DFT results

We ran OFR2 on B2 CuZn and found that its unit cell volume is 24.46 Å³ and its number of atoms in the cell is 2. We ran optB86b-vdW on monoclinic AgOCN in P21/m, monoclinic and found that its unit-cell volume is 119.9 Å³, its number of formula units Z is 2 and its volume per atom is 14.99 Å³. We ran HISS+SOC on trigonal Pb3Sn3S2Se4 in P-3m1, trigonal and found that its conventional cell volume (Z = 1) is 321.5 Å³. When HfN in P-6m2 is calculated with PET-OMAD-S (machine-learned potential), the unit cell volume (2 atoms) is 23.36 Å³. We ran r2SCAN+rVV10 on orthorhombic Li2CoCl4 in Cmmm, orthorhombic and found that its cell volume is 258.4 Å³ and its number of formula units Z is 2. When triclinic PdB in P1, triclinic is calculated with r²SCAN, the unit-cell volume is 886.9 Å³ and the number of atoms in the cell is 78. We ran GGA-PBEsol on trigonal In2B4NSb5 in P3m1, trigonal and found that its unit cell volume is 237.3 Å³, its number of formula units Z is 1 and its volume per atom is 19.77 Å³. When tetragonal TiZr2Si2 in P4/mbm, tetragonal is calculated with r²SCAN, the volume of the unit cell (Z = 2) is 176.9 Å³. We ran HSE06 on NaSbO3 in Fddd and found that its unit cell volume is 1046 Å³ and its number of atoms in the cell is 80. When orthorhombic K2MnNiO3 in P212121, orthorhombic is calculated with PBE+U, the cell volume (Z = 4) is 452.5 Å³. When orthorhombic TaSe5 in Cmcm, orthorhombic is calculated with r2SCAN+rVV10, the unit cell volume is 595.9 Å³ and the number of formula units Z is 4. We ran GGA-PBEsol on orthorhombic AuBiOSe in Cmme, orthorhombic and found that its conventional cell volume is 306.0 Å³, its number of atoms in the cell is 16 and its volume per atom is 19.13 Å³.